Computed values

Ba₂AcSbO₆ (space group #148) by DFT (r2SCAN) → energy above hull 0.0 meV/atom, cohesive energy 5.53 eV/atom, density 7.12 g/cm³, formation energy with spin-orbit coupling -2.808 eV/atom
SrRh₂(P₂O₇)₂ (space group #2) by DFT (r2SCAN) → hole mass (at 9° from [11−1]) 1.7 m_e, hole mass (at 6° from a) 3.0 m_e, hole mass (at 14° from [111]) 35 m_e
a-(HfO₂)₀.₉₄₇(Al₂O₃)₀.₀₂₆(La₂O₃)₀.₀₂₆ by r²SCAN+rVV10 (remark: a learned potential made the glass) → harmonic heat capacity (500 K) 0.328 J/(g K), harmonic heat capacity (600 K) 0.339 J/(g K)
Mg(XeF₂)₂(AsF₆)₂ (space group #55) by r²SCAN and r²SCAN+rVV10 → highest polar longitudinal frequency 761 cm-1
Pnma CaMnO3(010) on Fd-3m C(100) by r²SCAN+rVV10 with HSE06 band edges → valence offset (film less substrate) -0.04 eV, conduction offset (film less substrate) -3.43 eV
C20H12Cl2HgN2 (space group P2/c) by DFT (r2SCAN) → r2SCAN gap without the coupling 2.26 eV
NbVO5 (space group Pnma), Sn substituting for Nb, 1 in 4 by DFT (PBEsol) → calculated widest gap near the Fermi level 2.106 eV, calculated gap between filled and empty levels 0.000 eV
Mn₃FeSi₄ (space group #146) by DFT (r2SCAN) → shear modulus 113 GPa, Young's modulus 282 GPa
Ba₂OsO₆ (space group #225) by DFT (r2SCAN) → electron effective mass 1.10 electron masses
ScV2 (space group I4/mmm) by r²SCAN + SOC → orbital moments (spins along c, V) -0.022 μB, orbital moments (spins along a, V) -0.019 μB
LiSrLa3FeO8 (space group Amm2) by r²SCAN+U shifted to the HSE06 gap → refractive index at 589 nm (along a) 2.24, refractive index at 589 nm (along b) 2.23, refractive index at 589 nm (along c) 2.17
ScTe (scandium monotelluride) (space group #225) by DFT (r2SCAN) → formation energy -1.26 eV per atom
Zr₆Bi₂P (space group #189) by DFT (r2SCAN) (remark: metallic, and in good metals electrons carry most of the heat) → electronic thermal conductivity by Wiedemann Franz at 300 K 5.3 W/(m K), bulk over shear modulus 2.12, longitudinal sound speed 4.70 km/s, transverse sound speed 2.53 km/s, mean sound speed 2.83 km/s, Debye temperature 300 K, minimum lattice thermal conductivity 0.69 W/(m K)
SnSb₂Te₃ (space group #164), 121Sb Mössbauer spectroscopy by r²SCAN+rVV10 → mean isomer shift against InSb -4.41 mm/s
CuGaTeSe (space group I212121) by hybrid DFT (HSE06) → electronic permittivity 8.74, refractive index 2.96, birefringence 0.018, reflectance below the gap 0.244, electronic polarisability 16.6 Å³ per formula unit
MnTaTe₄ (space group #164) by r²SCAN + SOC → orbital moments (spins along c, Mn) 0.059 μB, orbital moments (spins along a, Mn) 0.057 μB
Mn₃GeN (space group #63) by DFT (r2SCAN) → magnetic moment 0.00 μB per atom; vs experimental value: Mn3GeN (T4 tetragonal, I4/mcm): saturation moment per atom = 0.158 μB (approximate, extrapolated to 0 K and infinite field)
CdIn₂Se₄ (cadmium indium selenide) (space group #121) by r²SCAN + SOC → valence split off energy 0.36 eV, valence spin splitting 0.00 meV, conduction spin splitting 0.00 meV, conduction spin splitting coefficient α 0.06 eV Å
Sn₃O₄ (tritin tetroxide) (space group #14) by r²SCAN+rVV10 → electron mass (along c) 0.29 m_e, electron mass (normal to the bc plane) 1.1 m_e, electron mass (along b) 1.1 m_e
Ca2Pd9Sn3 (space group Cmcm) by DFT (r2SCAN) → volume 18.3 Å³ per atom
DySb₃S₆ (space group #11) by r²SCAN+rVV10 → shear modulus 20 GPa, Young's modulus 51 GPa
a-O₆₀Y₄₀, C interstitial (Cᵢ), site-to-site average by hybrid DFT (HSE06) (remark: this method failed its lab check; a learned potential made the glass) → effective correlation energy U (charge -3) -0.50 eV
Ca₃GaAs₃ (space group #62), temperature: 300 K by DFT (r2SCAN) → lattice thermal conductivity within one 100 nm grain (a) 1.2 W/(m K), lattice thermal conductivity within one 100 nm grain (b) 2.5 W/(m K), lattice thermal conductivity within one 100 nm grain (c) 1.0 W/(m K)
Sc3Se2S (space group Immm), +1% uniaxial strain along [001] by hybrid DFT (HSE06) → volume 19.4 Å³ per atom